Q: What does r2SCAN+U give for FeTi(PO4)2 (P1)?
A: The elastic constant (C45) is -9.3 GPa, the elastic constant (C46) is -2.5 GPa and the elastic constant (C56) is 4.4 GPa.

Q: What does DFT (r2SCAN) give for Ti (R-3m)?
A: The elastic constant (C11) is 189 GPa, the elastic constant (C12) is 92.6 GPa, the elastic constant (C13) is 70.7 GPa, the elastic constant (C33) is 200 GPa, the elastic constant (C44) is 44.9 GPa and the elastic constant (C14) is 7.8 GPa.

Q: What does DFT (r2SCAN) give for Ta2Nb3Au (P4/mmm)?
A: The elastic constant (C11) is 251 GPa, the elastic constant (C12) is 177 GPa, the elastic constant (C13) is 157 GPa, the elastic constant (C33) is 241 GPa, the elastic constant (C44) is 41.1 GPa and the elastic constant (C66) is 57.4 GPa.

Q: What does r2SCAN+rVV10 give for BaIn2Te4 (I422)?
A: The elastic constant (C11) is 38.2 GPa, the elastic constant (C12) is 15.9 GPa, the elastic constant (C13) is 15.1 GPa, the elastic constant (C33) is 61.5 GPa, the elastic constant (C44) is 16.9 GPa and the elastic constant (C66) is 15.0 GPa.

Q: What does r2SCAN+rVV10 give for C14H10Br2CuN4 (P2_1/c)?
A: The elastic constant (C46) is -3.1 GPa.

Task: estimate the DFT (r2SCAN) result for Mn3RhP2 (Pmc2_1).
Answer: elastic constant (C11) 165 GPa, elastic constant (C12) 78.1 GPa, elastic constant (C13) 70.0 GPa, elastic constant (C22) 230 GPa, elastic constant (C23) 63.5 GPa and elastic constant (C33) 160 GPa

Q: What does DFT (r2SCAN) give for Sr4Cu3Zn (Pmm2)?
A: The elastic constant (C11) is 44.5 GPa, the elastic constant (C12) is 20.7 GPa, the elastic constant (C13) is 23.0 GPa, the elastic constant (C22) is 55.6 GPa, the elastic constant (C23) is 20.6 GPa and the elastic constant (C33) is 26.1 GPa.

Q: What does DFT (r2SCAN) give for Y3RuB7 (Cmcm)?
A: The elastic constant (C11) is 372 GPa, the elastic constant (C12) is 88.6 GPa, the elastic constant (C13) is 80.7 GPa, the elastic constant (C22) is 337 GPa, the elastic constant (C23) is 80.7 GPa and the elastic constant (C33) is 386 GPa.